With PBEsol+DMFT, we obtain for Ca2CoNi3 (C2/m) (under uniaxial strain of +3.6% in the [010] direction, other dimensions fixed) an electronic heat capacity coefficient γ of 26.430 mJ/(mol K²). With DFT-r2SCAN, we obtain for TaW7 (Im-3m) an isochoric heat capacity (50 K) of 45.6 J/(mol K), an isochoric heat capacity (100 K) of 127.2 J/(mol K), an isochoric heat capacity (200 K) of 176.8 J/(mol K), an isochoric heat capacity (298 K) of 188.8 J/(mol K), an isochoric heat capacity (600 K) of 196.8 J/(mol K) and an isochoric heat capacity (1000 K) of 198.4 J/(mol K). With r²SCAN+rVV10, we obtain for amorphous Se57Sb38S5 (remark: a learned potential made the glass) a vibrational entropy at 300 K of 5.33 k_B per atom and a zero-point energy of 22.5 meV/atom. With DFT-r2SCAN, we obtain for K3DySi2O7 (P63/mcm) an isochoric heat capacity (50 K) of 57 J/(mol K), an isochoric heat capacity (100 K) of 130 J/(mol K), an isochoric heat capacity (200 K) of 203 J/(mol K), an isochoric heat capacity (298 K) of 242 J/(mol K), an isochoric heat capacity (600 K) of 294 J/(mol K) and an isochoric heat capacity (1000 K) of 312 J/(mol K). Calculations on Sr7La (Fm-3m) with DFT-r2SCAN yield an energy above hull of 63 meV/atom, a cohesive energy of 2.00 eV/atom, a states at Fermi level of 0.83 per eV per atom, an unenhanced Sommerfeld coefficient of 15.68 mJ/(mol K²) and a density of 2.86 g/cm³. With DFT-r2SCAN, we obtain for CoGe13Si17P (Pm) an energy above hull of 69 meV/atom, a cohesive energy of 4.29 eV/atom, a states at Fermi level of 0.04 per eV per atom, an unenhanced Sommerfeld coefficient of 3.2 mJ/(mol K²) and a density of 3.79 g/cm³. Calculations on MgPt4PdSb (P4/mmm) (+1.5% (001) biaxial strain) with PBEsol+DMFT yield an electronic heat capacity coefficient γ of 5.404 mJ/(mol K²). Calculations on Ti2Fe2C (Fd-3m) (double counting: fixed, bands: pbesol, kelvin: 600) with PBEsol+DMFT at 600 K with a fixed double counting yield a magnetic ions' share of the states at the poorer edge of the gap by DMFT, taken as 0 if there is no gap or a wide band sets it of 0.00 % and an electronic heat capacity coefficient by DMFT of 34.0 mJ/(mol K²). With DFT-r2SCAN, we obtain for Fe3Ni5 (Cmmm) an energy above hull of 13 meV/atom, a cohesive energy of 4.76 eV/atom, a states at Fermi level of 0.51 per eV per atom, an unenhanced Sommerfeld coefficient of 9.68 mJ/(mol K²) and a density of 8.68 g/cm³. With DFT-r2SCAN, we obtain for Hf2Nb3Ru (P63/mmc) an energy above hull of 59 meV/atom, a cohesive energy of 6.62 eV/atom, a states at Fermi level of 0.54 per eV per atom, an unenhanced Sommerfeld coefficient of 7.62 mJ/(mol K²), a density of 10.78 g/cm³ and a formation energy with spin-orbit coupling of -0.231 eV/atom. Calculations on B2 CoAl (Pm-3m) (+3.6% shear strain between [110] and [001]) with PBEsol+DMFT yield an electronic heat capacity coefficient γ of 2.156 mJ/(mol K²). Calculations on Y2Au6Ga (P-3m1) with DFT-r2SCAN yield an energy above hull of 51 meV/atom, a cohesive energy of 4.16 eV/atom, a states at Fermi level of 0.38 per eV per atom, an unenhanced Sommerfeld coefficient of 8.01 mJ/(mol K²), a density of 13.1 g/cm³ and a formation energy with spin-orbit coupling of -0.661 eV/atom. Calculations on A15 Nb3Bi with DFT-r2SCAN yield a lowest optical phonon at the zone centre (negative if imaginary) of 82.10 cm⁻¹, a mean linear thermal expansion coefficient at 300 K of 7.636 10⁻⁶/K, a mean Grüneisen parameter at 300 K of 1.856, a heat capacity at constant pressure at 300 K of 97.36 J/(mol K) and an entropy at 298.15 K of 136.56 J/(mol K). Calculations on V9Au2Al (Pmmm) with DFT-r2SCAN yield an energy above hull of 21 meV/atom, a cohesive energy of 4.53 eV/atom, a states at Fermi level of 0.99 per eV per atom, an unenhanced Sommerfeld coefficient of 27.8 mJ/(mol K²), a density of 8.47 g/cm³ and a formation energy with spin-orbit coupling of -0.178 eV/atom. With DFT-r2SCAN, we obtain for Ru2VGa (P4/mmm) an energy above hull of 65 meV/atom, a cohesive energy of 5.51 eV/atom, a states at Fermi level of 0.47 per eV per atom, an unenhanced Sommerfeld coefficient of 4.40 mJ/(mol K²) and a density of 10.02 g/cm³. Calculations on NiSbSe4 (P2/m) with r²SCAN+rVV10 yield an energy above hull of 83 meV/atom, a cohesive energy of 3.30 eV/atom, a states at Fermi level of 0.33 per eV per atom, an unenhanced Sommerfeld coefficient of 4.62 mJ/(mol K²), a density of 6.01 g/cm³ and a formation energy with spin-orbit coupling of -0.208 eV/atom.